DFT results

Within r2SCAN+rVV10, a neutral Be interstitial (Be$_{\mathrm{i}}$) in Be$_{2}$H$_{4}$BNO$_{3}$F$_{2}$ (R3, rhombohedral) (52-atom cell, chemical potentials of the pure elements) (remark: doubtful: the cells may differ in a second way, such as a distortion that only some of them made, so their differences needn't come from the stated change) is found to have a defect formation energy of -0.82 eV.